Q: What does r²SCAN+rVV10 with HSE06 band edges give for indium incorporated on the cadmium sublattice in ordered CdGe0.5Si0.5As2 (space group #82) (site 2a at 0 0 0, in the growth that favours it most)?
A: The formation energy with Fermi level at valence band top (charge +1) is -0.24 eV and the formation energy with Fermi level at valence band top (charge 0) is 0.77 eV.

Task: estimate the r²SCAN with HSE06 band edges result for aluminum incorporated on the zinc sublattice in schafarzikite-type ZnSb2O4 (in the growth that favours it most) (remark: further charges may be stable).
Answer: formation energy with Fermi level at valence band top (charge +1) -1.88 eV and formation energy with Fermi level at valence band top (charge 0) 1.60 eV

Q: What does r²SCAN+rVV10 with HSE06 band edges give for chlorine incorporated on the sulfur sublattice in bismuthinite (Bi2S3) (space group #62) (site 4c at 0.21 0.25 0.31, in the growth that favours it most) (remark: further charges may be stable)?
A: The formation energy with Fermi level at valence band top (charge +1) is -1.37 eV.

Q: What does r²SCAN with HSE06 band edges give for beryllium on the aluminum site in Al2BeSiN4 (space group #121) (in the growth that favours it most) (remark: further charges may be stable)?
A: The formation energy with Fermi level at valence band top (charge 0) is 2.09 eV and the formation energy with Fermi level at valence band top (charge -1) is 3.51 eV.